CsCdAs (P-6m2) by HSEsol -> unit cell volume 101.5 Å³, number of formula units Z 1, volume per atom 33.83 Å³
CsRb4Cl5 (Immm) by PET-OMAD-S (machine-learned potential) -> unit cell volume 724.8 Å³, number of atoms in the cell 20